[HSE12s] WSbO4 (Pnc2): conventional cell volume = 183.3 Å³, number of atoms in the cell = 12
[HISS] Cr2WRh9 (#164) (remark: doubtful: the cell isn't fully relaxed): conventional cell volume (12 atoms) = 163.8 Å³
[GGA-PBEsol] K6O2S (#162): conventional cell volume = 270.6 Å³, number of formula units Z = 1
[EAM (force field)] D022 TaPd3 (I4/mmm): conventional cell volume (Z = 2) = 125.9 Å³